elpasolite Cs2NaYF6 in Fm-3m
functional: r²SCAN
mean force-constant self-term for Cs: 39 N/m
mean force-constant self-term for Na: 51 N/m
mean force-constant self-term for Y: 293 N/m
mean force-constant self-term for F: 73 N/m

spinel cobalt ferrite in Fd-3m
functional: r²SCAN+U
mean force-constant self-term for Co: 186 N/m
mean force-constant self-term for Fe: 245 N/m
mean force-constant self-term for O: 198 N/m

NaSr3BiO6 in R-3c
functional: r²SCAN
mean force-constant self-term for Na: 66 N/m
mean force-constant self-term for Sr: 113 N/m
mean force-constant self-term for Bi: 510 N/m
mean force-constant self-term for O: 136 N/m

Y3In3HfSe8 in R-3m
functional: r²SCAN+rVV10
mean force-constant self-term for Y: 123 N/m
mean force-constant self-term for In: 23 N/m
mean force-constant self-term for Hf: 139 N/m
mean force-constant self-term for Se: 90 N/m

MgPd2 in Pnma
functional: r²SCAN
mean force-constant self-term for Mg: 94 N/m
mean force-constant self-term for Pd: 110 N/m

CrF3 (chromic fluoride) in R-3c
functional: r²SCAN+U
mean force-constant self-term for Cr: 434 N/m
mean force-constant self-term for F: 158 N/m

TbPd2Ge2 in I4/mmm
functional: r²SCAN
mean force-constant self-term for Tb: 68 N/m
mean force-constant self-term for Pd: 105 N/m
mean force-constant self-term for Ge: 150 N/m

CeAsO4 in P21/c
functional: r²SCAN+U
mean force-constant self-term for Ce: 162 N/m
mean force-constant self-term for As: 793 N/m
mean force-constant self-term for O: 251 N/m